Calculated properties

| crystal | space group | case | functional | result | experiment |
|---|---|---|---|---|---|
| mercuric telluride | #154 | ε_biax = -1% in the (112̄0) plane | PET-OMAD-S (machine-learned potential) | lowest optical phonon at the zone centre (negative if imaginary) 19.43 cm⁻¹ | - |
| SrMoO4 | Cmcm | - | DFT-PBEsol | lowest optical phonon at the zone centre (negative if imaginary) 33.83 cm⁻¹; mean lattice thermal conductivity at 300 K 3.088 W/(m K); mean lattice thermal conductivity at 300 K with a single isotope of each element 3.101 W/(m K) | SrMoO4 (scheelite, I41/a): thermal conductivity 0.04 W/(cm K) (single crystal, along a) |